Computed values

crystal; theory; remark; clamped-ion relative permittivity; ε(0)
La0.46Hf0.38Si0.16O1.615N0.103 glass; r²SCAN+rVV10; a learned potential made the glass; 4.05; 19.9
54.6Al2O3–31.9HfO2–13.4La2O3 glass (mol%); r²SCAN+rVV10; a learned potential made the glass; 3.37; 13.0
58.8Ta2O5–16.7Ga2O3–24.6BaO glass (mol%); r²SCAN+rVV10; a learned potential made the glass; 3.97; 17.2
amorphous Ga40In31Hf29 oxide; r²SCAN+rVV10; a learned potential made the glass; 4.01; 16.3
amorphous Ge26Te39Se35; r²SCAN+rVV10; a learned potential made the glass; 10.2; 16.3
39TiO2–37HfO2–24ZrO2 glass (mol%); r²SCAN+rVV10; a learned potential made the glass; 4.84; 21.8
81.7SiO2–12.4La2O3–5.9Al2O3 glass (mol%); r²SCAN+rVV10; a learned potential made the glass; 2.69; 8.38
amorphous Ga50In27Sn23 oxide; r²SCAN+rVV10; a learned potential made the glass; 4.07; 14.2
Ge26Se52Te22 glass; r²SCAN+rVV10; a learned potential made the glass; 7.60; 10.8
amorphous Sn38Zn34Ga28 oxide; r²SCAN+rVV10; a learned potential made the glass; 4.09; 14.4
amorphous Si57K30P13 oxide; r²SCAN+rVV10; a learned potential made the glass; 2.19; 5.47
amorphous Zr76Si15Sr9 oxide; r²SCAN+rVV10; a learned potential made the glass; 4.23; 19.2
Ge28Si20Te30Se22 glass; r²SCAN+rVV10; a learned potential made the glass; 10.7; 16.6